First-principles data

r2SCAN+rVV10 with HSE06 band edges run on AgBaFTe in P4/nmm, tetragonal, antisite Ag on the Ba sublattice (AgBa) finished: transition level ε(0/1-) measured from the VBM = 0.07 eV, transition level ε(0/1-) measured down from the CBM = 2.45 eV
r2SCAN+rVV10 with HSE06 band edges run on indium phosphide, substitutional Cu on the In site (CuIn) (remark: further charges may be stable) finished: transition level ε(0/1-) measured from the VBM = 0.16 eV, transition level ε(0/1-) measured down from the CBM = 1.26 eV, transition level ε(1-/2-) measured from the VBM = 0.84 eV, transition level ε(1-/2-) measured down from the CBM = 0.58 eV [expt.: InP (F-43m): defect level above the valence band 0.06 eV (for Cu, acceptor)]
r2SCAN+rVV10 with HSE06 band edges run on ordered ZnTe0.5Se0.5 in R3m, rhombohedral, Se-site vacancy (VSe) finished: transition level ε(2+/0) measured from the VBM = 0.59 eV, transition level ε(2+/0) measured down from the CBM = 0.96 eV
r2SCAN with HSE06 band edges run on ordered Ba0.25Sr0.75O in Cmmm, orthorhombic, substitutional K on the Ba site (KBa) (remark: further charges may be stable) finished: transition level ε(0/1-) measured from the VBM = 0.65 eV, transition level ε(0/1-) measured down from the CBM = 3.52 eV
HSE run on Mg2CdZnS4 in I-42m, Mg vacancy finished: transition level ε(4+/2+) measured from the VBM = 0.13 eV, transition level ε(4+/2+) measured down from the CBM = 3.33 eV, transition level ε(2+/0) measured from the VBM = 1.03 eV, transition level ε(2+/0) measured down from the CBM = 2.43 eV, transition level ε(0/2-) measured from the VBM = 1.58 eV, transition level ε(0/2-) measured down from the CBM = 1.88 eV
r2SCAN+rVV10 with HSE06 band edges run on CdCs2Se8Sn3 in P212121, orthorhombic, Cd-site vacancy (VCd) (remark: further charges may be stable) finished: transition level ε(2+/1+) measured from the VBM = 0.41 eV, transition level ε(2+/1+) measured down from the CBM = 1.60 eV, transition level ε(1+/0) measured from the VBM = 0.48 eV, transition level ε(1+/0) measured down from the CBM = 1.54 eV, transition level ε(0/2-) measured from the VBM = 1.57 eV, transition level ε(0/2-) measured down from the CBM = 0.44 eV
r2SCAN+rVV10 with HSE06 band edges run on tin(II) monofluorophosphate in P21/c, monoclinic, substitutional Pr on the Sn site (PrSn) (remark: 4f levels left out) finished: transition level ε(1+/0) measured from the VBM = 3.10 eV, transition level ε(1+/0) measured down from the CBM = 1.36 eV
HSE run on Ca2O4Ti in Pnma, orthorhombic, H interstitial (H_i) finished: transition level ε(1+/1-) measured from the VBM = 4.00 eV, transition level ε(1+/1-) measured down from the CBM = 1.83 eV